{"formula": "La4Sr2As3N2", "sg": "I4/mmm, no. 139", "xc": "r2SCAN+rVV10", "average Bader charge of Sr [e]": 1.44, "average Bader charge of La [e]": 1.60, "average Bader charge of As [e]": -1.89, "average Bader charge of N [e]": -1.79}
{"formula": "AgPt3Ti2", "sg": "C2/m, no. 12", "xc": "DFT-r2SCAN", "atomic volume [Å³/atom]": 15.9}
{"formula": "CoCrB2O6", "sg": "R-3, no. 148", "case": "for T = 600 K", "xc": "r2SCAN+U", "cutoff frequency for 50% of the phonon heat transport [cm-1]": 147, "cutoff frequency for 90% of the phonon heat transport [cm-1]": 314}
{"formula": "LaSr2SbO6", "sg": "P2_1/c, no. 14", "xc": "DFT-r2SCAN", "elastic constant C44 [GPa]": 59.1, "elastic constant C55 [GPa]": 49.5, "elastic constant C66 [GPa]": 73.1, "elastic constant C15 [GPa]": -1.8, "elastic constant C25 [GPa]": 12.2, "elastic constant C35 [GPa]": -13.0}
{"formula": "AlB2-type Ni2Th(10-11) surface", "case": "spin-restricted", "xc": "DFT-r2SCAN", "vacuum work function [eV]": 3.31}
{"formula": "SnRh4ZrMg2", "sg": "P4/mmm, no. 123", "xc": "DFT-r2SCAN", "maximum ρλ over the transport axes [×10⁻¹⁶ Ω m²]": 26.8}
{"formula": "scheelite-type yttrium vanadate", "sg": "I4_1/a, no. 88", "xc": "DFT-r2SCAN", "bulk modulus divided by modulus of rigidity": 2.41, "compressional wave velocity [km/s]": 7.10, "transverse acoustic velocity [km/s]": 3.67, "average acoustic velocity [km/s]": 4.11, "characteristic Debye temperature Θ [K]": 537, "minimum lattice thermal conductivity [W/m-K]": 1.6}
{"formula": "GaNbO4 (gallium orthoniobate)", "sg": "C2/m, no. 12", "xc": "DFT-r2SCAN", "bulk modulus [GPa]": 188}
{"formula": "PuCsSiS4", "sg": "P-1, no. 2", "xc": "r2SCAN+rVV10", "atomic volume [Å³/atom]": 27.1}
{"formula": "Au3CaSi2", "sg": "C2/m, no. 12", "xc": "DFT-r2SCAN", "volume-normalized absorption cross section of a small nanosphere in water (400–700 nm) [μm²/μm³]": 20, "volume-normalized absorption cross section of a small nanosphere in water (700–1350 nm) [μm²/μm³]": 5.6}
{"formula": "YLuTe3", "sg": "C2, no. 5", "xc": "r2SCAN+rVV10", "average Bader charge of Lu [e]": 1.80, "average Bader charge of Y [e]": 1.86, "average Bader charge of Te [e]": -1.22}
{"formula": "TaRuBa2O6", "sg": "Fm-3m, no. 225", "xc": "DFT-r2SCAN", "remark": "without LO-TO splitting", "highest optical phonon frequency at Γ [cm-1]": 787}
{"formula": "NiYP2", "sg": "I-4m2, no. 119", "xc": "DFT-r2SCAN", "average Bader charge of Y [e]": 1.77, "average Bader charge of Ni [e]": -0.16, "average Bader charge of P [e]": -0.81}
{"formula": "PdPtCo2Si2", "sg": "P4mm, no. 99", "case": "+1.5% [110] uniaxial strain", "xc": "DFT-r2SCAN", "frequency of the lowest Γ-point optical mode (negative values denote imaginary frequencies) [cm-1]": 88.94}
{"formula": "Sm5Ge3C", "sg": "P6_3/mcm, no. 193", "xc": "DFT-r2SCAN", "V_zz at the Ge nucleus [×10²¹ V/m²]": 10.1, "EFG asymmetry (Ge)": 0.17, "magnitude of the Ge quadrupole coupling constant [MHz]": 47.7, "max. NQR freq. (Ge) [MHz]": 7.94, "V_zz at the C nucleus [×10²¹ V/m²]": -1.23, "EFG asymmetry (C)": 0.00}
{"formula": "GaPdV6", "sg": "Pm-3, no. 200", "xc": "DFT-r2SCAN", "magnitude of the Pd quadrupole coupling constant [MHz]": 12.8, "max. NQR freq. (Pd) [MHz]": 3.84, "V_zz at the Ga nucleus [×10²¹ V/m²]": 0.28, "EFG asymmetry (Ga)": 0.00, "magnitude of the Ga quadrupole coupling constant [MHz]": 1.18, "max. NQR freq. (Ga) [MHz]": 0.589}